When Zr₃NbAl₂ in P-3m1, trigonal is calculated with r2SCAN, the mean atoms-in-molecules (AIM) charge on Zr is 0.86 e, the mean atoms-in-molecules (AIM) charge on Nb is -0.35 e and the mean atoms-in-molecules (AIM) charge on Al is -1.12 e.